DFT results

Compound & Space group & Case & Theory & Remark & Result & measured \\
\hline
C$_{4}$H$_{10}$Cl$_{2}$N$_{2}$NiO$_{2}$ & #14 & - & r2SCAN+rVV10 & - & saturation magnetic polarisation J$_{s}$ 0.10 T & - \\
Ni2Ru7 & Immm & - & DFT-HSE06 & doubtful: it includes the strain energy of another functional's geometry & E$_{f}$ 0.21 eV per atom & - \\
Pt$_{5}$Ba & #191 & - & DFT-HSE06 & - & density of electronic states g(E) within roughly 0.4 eV on either side of the Fermi level 0.532 states/eV per atom & - \\
cobalt monogermanide & #62 & - & DFT-r2SCAN & One compound that might be among its lowest competing phases, Co19Ge12 (structure by analogy, space group C2, with 31 atoms in its primitive cell), went uncalculated, so the energy above the hull may be too low & E_above_hull 0.0 meV per atom & - \\
ordered NiGa$_{0.5}$Al$_{0.5}$ & #123 & - & DFT-r2SCAN & - & volume per atom 11.8 A^3/atom & - \\
alpha-tin tungstate & - & neutral vacancy on the tin sublattice (V$_{\mathrm{Sn}}$), μ_Sn at the Sn-rich limit & DFT-r2SCAN & - & unrelaxed E$_{form}$ 4.92 eV; change in net magnetisation 0.0 μ_B & - \\
cubic SrTe (100)/monoclinic ZrO$_{2}$ (11-1) heterostructure & - & - & r2SCAN+rVV10 with HSE06 band edges & - & valence band offset (film relative to the substrate) 2.96 eV; conduction band offset (film relative to the substrate) -0.0457 eV & - \\
L12 erbium trialuminide & - & - & DFT-r2SCAN & - & crystal density 5.54 g/cm³; decomposition energy (negative if stable) -19 meV per atom; density of states at the Fermi energy 0.27 per eV per atom & density = 5.498 g/cm³ (X-ray density) \\
RhLiNaF$_{5}$ & #15 & - & DFT-r2SCAN & - & energy separation ΔE to the next valence band 0.06 eV & - \\
C$_{20}$H$_{24}$As$_{2}$Cl$_{2}$O$_{4}$S$_{4}$ & #2 & - & r2SCAN+rVV10 shifted to the HSE06 gap & - & absorption threshold for vertical transitions at α = 1 μm⁻¹ 3.31 eV; calculated E$_{onset}$ − E$_{g}$ 0.05 eV; absorption threshold for vertical transitions at α = 10 μm⁻¹ 3.89 eV; optical absorption coefficient for vertical transitions at a wavelength of 589 nm 0.00 per μm; theoretical maximum power conversion efficiency of a 0.5 μm thick solar cell from direct absorption 2.0 % & - \\
SnRb$_{2}$As$_{2}$ & #72 & electrons in the conduction band & HSE06+SOC & - & (S²σ/τ)_max at room temperature 18 ×10¹⁰ W/(m K² s); (S²σ/τ)_max at T = 600 K 37 ×10¹⁰ W/(m K² s); (S²σ/τ)_max at T = 900 K 53 ×10¹⁰ W/(m K² s) & - \\
SrGa2(P2O7)2 & P-1 & - & DFT-r2SCAN & - & NN P–O separation 1.50 Å; NN Ga–O separation 1.91 Å; NN Sr–O separation 2.47 Å & - \\